Compound & Symmetry & Method & Result \\
\hline
Ba2Sn4Bi5 & No. 12 & r2SCAN+rVV10 & principal EFG component Vzz at the Ba site 6.56 ×10²¹ V/m²; EFG asymmetry (Ba) 0.31; magnitude of CQ(Ba) 37.4 MHz; maximum barium nuclear quadrupole resonance (NQR) frequency 19.0 MHz \\
Sr2CuMnO3S & No. 129 & r2SCAN & principal EFG component Vzz at the Cu site -0.04 ×10²¹ V/m²; EFG asymmetry (Cu) 0.00; magnitude of CQ(Cu) 0.235 MHz; maximum copper nuclear quadrupole resonance (NQR) frequency 0.117 MHz; principal EFG component Vzz at the Mn site -3.11 ×10²¹ V/m²; EFG asymmetry (Mn) 0.00 \\
MnAs4 & No. 12 & r2SCAN & principal EFG component Vzz at the Mn site 2.18 ×10²¹ V/m²; EFG asymmetry (Mn) 0.76; magnitude of CQ(Mn) 17.4 MHz; maximum manganese nuclear quadrupole resonance (NQR) frequency 4.79 MHz \\
ordered Hf2.5Zr0.5Zn2 & No. 123 & r2SCAN & principal EFG component Vzz at the Zr site -1.32 ×10²¹ V/m²; EFG asymmetry (Zr) 0.00; magnitude of CQ(Zr) 5.63 MHz; maximum zirconium nuclear quadrupole resonance (NQR) frequency 1.69 MHz \\
CaZrNi2As2 & No. 194 & r2SCAN & principal EFG component Vzz at the Ca site -0.50 ×10²¹ V/m²; EFG asymmetry (Ca) 0.00; magnitude of CQ(Ca) 0.495 MHz; maximum calcium nuclear quadrupole resonance (NQR) frequency 0.106 MHz; principal EFG component Vzz at the Zr site 0.66 ×10²¹ V/m²; EFG asymmetry (Zr) 0.00 \\
SrTiIrO6 & No. 149 & r2SCAN & principal EFG component Vzz at the Sr site -4.68 ×10²¹ V/m²; EFG asymmetry (Sr) 0.04; magnitude of CQ(Sr) 34.5 MHz; maximum strontium nuclear quadrupole resonance (NQR) frequency 5.75 MHz; principal EFG component Vzz at the Ti site 1.04 ×10²¹ V/m²; EFG asymmetry (Ti) 0.00 \\
MgPd2 & No. 139 & r2SCAN & principal EFG component Vzz at the Mg site 0.02 ×10²¹ V/m²; principal EFG component Vzz at the Pd site 2.00 ×10²¹ V/m²; EFG asymmetry (Pd) 0.00; magnitude of CQ(Pd) 31.9 MHz; maximum palladium nuclear quadrupole resonance (NQR) frequency 9.56 MHz \\
K3B5O8(OH)2 & Fdd2 & r2SCAN & principal EFG component Vzz at the H site 1.09 ×10²¹ V/m²; EFG asymmetry (H) 0.16; magnitude of CQ(H) 0.076 MHz; maximum hydrogen nuclear quadrupole resonance (NQR) frequency 0.060 MHz \\
Ga2TeSe2 & No. 9 & r2SCAN+rVV10 & principal EFG component Vzz at the Te site -25.5 ×10²¹ V/m²; EFG asymmetry (Te) 0.21 \\
Ti3Mn5B2 & No. 127 & r2SCAN & principal EFG component Vzz at the B site -0.49 ×10²¹ V/m²; EFG asymmetry (B) 0.04; magnitude of CQ(B) 0.484 MHz; maximum boron nuclear quadrupole resonance (NQR) frequency 0.242 MHz \\
TlInCr2O8·2H2O & No. 12 & r2SCAN & principal EFG component Vzz at the Cr site -1.40 ×10²¹ V/m²; EFG asymmetry (Cr) 0.42; magnitude of CQ(Cr) 5.09 MHz; maximum chromium nuclear quadrupole resonance (NQR) frequency 2.62 MHz \\
LaPS4 & No. 142 & r2SCAN+rVV10 & principal EFG component Vzz at the P site -0.20 ×10²¹ V/m²; EFG asymmetry (P) 0.67 \\
NaMnZrS3 & No. 63 & r2SCAN & principal EFG component Vzz at the Na site 0.23 ×10²¹ V/m²; EFG asymmetry (Na) 0.05; magnitude of CQ(Na) 0.574 MHz; maximum sodium nuclear quadrupole resonance (NQR) frequency 0.287 MHz; principal EFG component Vzz at the Mn site -3.95 ×10²¹ V/m²; EFG asymmetry (Mn) 0.26 \\
Ba3MgTaNbO9 & P3m1 & r2SCAN & principal EFG component Vzz at the Mg site -0.119 ×10²¹ V/m²; EFG asymmetry (Mg) 0.00; magnitude of CQ(Mg) 0.571 MHz; maximum magnesium nuclear quadrupole resonance (NQR) frequency 0.171 MHz; principal EFG component Vzz at the Ta site 2.62 ×10²¹ V/m²; EFG asymmetry (Ta) 0.00 \\
Ti3Nb3Ge2Si & No. 189 & r2SCAN & principal EFG component Vzz at the Si site -2.61 ×10²¹ V/m²; EFG asymmetry (Si) 0.00 \\
Ba2TiSe5 & No. 14 & r2SCAN+rVV10 & principal EFG component Vzz at the Ti site 3.38 ×10²¹ V/m²; EFG asymmetry (Ti) 0.60; magnitude of CQ(Ti) 20.2 MHz; maximum titanium nuclear quadrupole resonance (NQR) frequency 4.17 MHz \\